DFT results

When Ir1 Sb1 (P6<sub>3</sub>/mmc, No. 194) is calculated with r2SCAN meta-GGA, the relative area of the {0001} form in the equilibrium morphology is 0.0 %.